First-principles data

At the r2SCAN level, tetragonal ScMg2SnC (P4/mmm) shows an energy above hull (E_hull) of 98 meV atom⁻¹, an atomization energy per atom of 3.98 eV per atom, a total DOS at the Fermi energy of 0.46 per eV per atom, a band-structure Sommerfeld coefficient γ_band of 5.45 mJ/(mol K²), a D_calc of 4.19 g/cm³ and an E_form (SOC) of -0.318 eV per atom.